Q: What does r²SCAN give for YZr<sub>3</sub>Al<sub>8</sub> (R3m, rhombohedral) (remark: the magnetic order is undecided)?
A: The magnetic moment per atom is 0.03 μB/atom.

Q: What does r²SCAN+rVV10 give for La<sub>4</sub>BiAs<sub>2</sub> (Cmcm, orthorhombic)?
A: The magnetic moment per atom is 0.14 μB/atom.

Task: estimate the r²SCAN result for BaLa2MgCo (P4/mmm).
Answer: magnetic moment per atom 0.00 μB/atom

Task: estimate the r²SCAN result for Ca2YAl3Hf2O12 (I41/acd).
Answer: magnetic moment per atom 0.00 μB/atom

Task: estimate the r²SCAN result for MnAu<sub>8</sub>Cu<sub>2</sub> (C2/m, monoclinic).
Answer: magnetic moment per atom 0.40 μB/atom

Q: What does r²SCAN give for HfNiIrIn (F-43m, cubic)?
A: The magnetic moment per atom is 0.00 μB/atom.

Task: estimate the r²SCAN result for Gd<sub>3</sub>Co<sub>4</sub>Ge<sub>4</sub> (Immm, orthorhombic).
Answer: magnetic moment per atom 0.00 μB/atom

Task: estimate the r²SCAN+rVV10 result for Cs<sub>6</sub>TaP<sub>4</sub> (P6<sub>3</sub>mc, hexagonal).
Answer: magnetic moment per atom 0.08 μB/atom

Q: What does r²SCAN give for ordered Sr<sub>2</sub>CuW<sub>0.8</sub>Mo<sub>0.2</sub>O<sub>6</sub> (I4/m, tetragonal)?
A: The magnetic moment per atom is 0.00 μB/atom.

Task: estimate the GGA-PBEsol result for NiAgPd2Au2 (P3m1) (on the lattice of NiAgPd2In2).
Answer: magnetic moment per atom 0.08 μB/atom

Q: What does HSE give for Sr<sub>3</sub>CoN<sub>3</sub> (Cmcm, orthorhombic)?
A: The magnetic moment per atom is 0.00 μB/atom.

Q: What does RPBE give for CuSO<sub>4</sub>·5H<sub>2</sub>O (P-1, triclinic) (remark: it relaxed far from the starting structure)?
A: The magnetic moment per atom is 0.05 μB/atom.

Q: What does r²SCAN give for Ta3Fe5B2 (P4/mbm)?
A: The magnetic moment per atom is 0.04 μB/atom.

Task: estimate the HSE result for InAl<sub>2</sub>As<sub>3</sub> (Imm2, orthorhombic).
Answer: magnetic moment per atom 0.00 μB/atom

Task: estimate the r²SCAN result for Ta<sub>2</sub>O<sub>3</sub>F<sub>3</sub> (Pmna, orthorhombic) (remark: the magnetic order is undecided).
Answer: magnetic moment per atom 0.00 μB/atom

Task: estimate the r²SCAN result for W<sub>10</sub>Ga<sub>2</sub>C<sub>9</sub> (P-6m2, hexagonal).
Answer: magnetic moment per atom 0.00 μB/atom